According to GGA-PBEsol, thallium tetrafluoroaluminate (P4/mmm) has a cell volume V (Z = 1) of 84.29 Å³.

According to GGA-PBE, Hg6S5Se (P3m1) has a volume of the unit cell of 332.3 Å³ and a number of formula units Z of 1.

According to SevenNet-l3i5 (machine-learned potential), GaIn3Sb2 (P-3m1) has a cell volume (6 atoms) of 161.5 Å³.

At the SevenNet-l3i5 (machine-learned potential) level, Cl4La4S3Se (Pm) shows a unit cell volume of 294.1 Å³ and a number of formula units Z of 1.

According to PBE+SOC, Al2NP (P3m1) has a cell volume V (4 atoms) of 61.71 Å³ and a volume per atom of 15.43 Å³.

According to rev-vdW-DF2, MoN2Ta (P-6m2) has a unit-cell volume (Z = 1) of 41.81 Å³.

At the GGA-PBEsol level, BiNSr3 (Pm-3m) shows a cell volume of 139.0 Å³ and a number of atoms in the cell of 5.

At the GGA-PBEsol level, Ir2TaTi5 (P-4m2) shows a conventional cell volume of 123.6 Å³ and a number of atoms in the cell of 8.

According to r²SCAN+rVV10, Ag2NiSr8 (C2/m) has a conventional cell volume (22 atoms) of 946.2 Å³.

At the r²SCAN+rVV10 level, Br4CsFrPd (Aea2) shows a unit cell volume of 1020 Å³ and a number of atoms in the cell of 28.

At the r²SCAN+rVV10 level, Cu2Se3Si (Cc) shows a unit cell volume (Z = 4) of 489.6 Å³ and a volume per atom of 20.40 Å³.

At the GGA-PBEsol level, Ag5In3O4 (Cm) shows a volume of the unit cell of 444.4 Å³ and a number of atoms in the cell of 24.

According to SevenNet-l3i5 (machine-learned potential), Cr2O6V (P4_2/mnm) has a unit cell volume of 183.5 Å³ and a number of formula units Z of 2.

At the SevenNet-0 (machine-learned potential) level, beta-Ge3N4 (P63/m) shows a cell volume V of 178.0 Å³, a number of atoms in the cell of 14 and a volume per atom of 12.72 Å³.

According to r²SCAN, Al2Ti (P6/mmm) has a cell volume (3 atoms) of 47.70 Å³ and a volume per atom of 15.90 Å³.

At the GGA-PBE level, AlCsS2 (Fd-3m) shows a unit cell volume of 1063 Å³ and a number of atoms in the cell of 32.

At the LDA level, As2OSr4 (I4/mmm) shows a unit cell volume of 363.4 Å³, a number of atoms in the cell of 14 and a volume per atom of 25.96 Å³.

According to optB88-vdW, orthorhombic molybdic anhydride has a volume of the conventional unit cell (16 atoms) of 204.9 Å³.

According to r²SCAN+rVV10, Cd2PtS4 (Cmmm) has a volume of the unit cell of 302.3 Å³, a number of atoms in the cell of 14 and a volume per atom of 21.59 Å³.

At the MS-PBEl level, NbSb2Sn2Zr (P4mm) shows a unit cell volume (Z = 1) of 135.6 Å³.

At the GGA-PBEsol level, Bi3O16SbV4 (P2) shows a unit-cell volume (Z = 1) of 314.0 Å³.

At the r²SCAN level, Co2NZn2 (P4/mmm) shows a volume of the unit cell of 55.30 Å³ and a number of atoms in the cell of 5.

At the GGA-PBEsol level, Li2Pd2H3 (P4/mmm) shows a unit cell volume (Z = 1) of 60.41 Å³ and a volume per atom of 8.630 Å³.

At the r²SCAN level, O9P2Ti2 (C2/m) shows a conventional cell volume of 595.9 Å³, a number of formula units Z of 4 and a volume per atom of 11.46 Å³.